Computed values

r²SCAN+D4 gives BaCa4Te3Se2 (No. 8) a directional harmonic mean hole mass ⟨1/mh*⟩⁻¹ of 0.416 m₀.
r²SCAN gives LaCu2As2O4Se2 (No. 12) a principal component of the electric field gradient at the oxygen site of 8.17 ×10²¹ V/m², an O quadrupolar asymmetry parameter ηQ of 0.59, an O quadrupolar coupling constant CQ (absolute value) of 5.06 MHz, a highest O NQR frequency of 1.43 MHz, a principal component of the electric field gradient at the selenium site of 2.34 ×10²¹ V/m² and a Se quadrupolar asymmetry parameter ηQ of 0.79.
r²SCAN gives Ta4Cr3Mn (No. 123) a normalized volume derivative of the magnetic moment, (V/M)(dM/dV) of 3.59 and a bulk modulus B of 217 GPa.
r²SCAN gives BiGeSbO6 (No. 149) (at 300 K) a lattice thermal conductivity (κl) along [100] of 7.0 W/(m·K), a lattice thermal conductivity along the b axis of 7.0 W/(m·K) and a phonon thermal conductivity parallel to c of 4.9 W/(m·K).
r²SCAN predicts that C14 WBe2 has a σ_abs/V for a small spherical nanoparticle in water at λ = 400–700 nm of 11 μm²/μm³ and a σ_abs/V for a small spherical nanoparticle in water at λ = 700–1350 nm of 3.8 μm²/μm³.
r²SCAN predicts that Sr2YCu3O6 (P4/mmm) has a formation energy relative to the convex hull of 31 meV/atom, an E_coh of 5.17 eV atom⁻¹ and a ρ_calc of 5.55 g/cc.
r²SCAN predicts that Cs3BiF8 (No. 186) has a mean atomic volume of 20.8 Å^3/atom.
r²SCAN gives AgAuF4 (No. 140) a cv at 298 K of 0.342 kJ/(kg K).
r²SCAN predicts that CaPtAl4Ge2 (No. 166) has a CIELAB lightness L* of 70, a colour parameter a* of -1, a b* value of -5 and a C* value in CIELAB color space of 5.
r²SCAN predicts that Na2MgIn (No. 216) has a heat of formation of -0.13 eV atom⁻¹.
r²SCAN gives Tb2CoGa8 (No. 123) a Bader volume averaged over Tb sites of 16.4 Å³, a Bader volume averaged over Co sites of 14.0 Å³ and a Bader volume averaged over Ga sites of 18.5 Å³.
r²SCAN gives Ce2Ru2Pb (No. 65) a Ce-5d N(EF) per eV per Ce atom of 0.47, a Ce-4f N(EF) per eV per Ce atom of 0.66, a Ru-4d N(EF) per eV per Ru atom of 0.24, a Pb-6s N(EF) per eV per Pb atom of 0.007 and a Pb-6p N(EF) per eV per Pb atom of 0.41.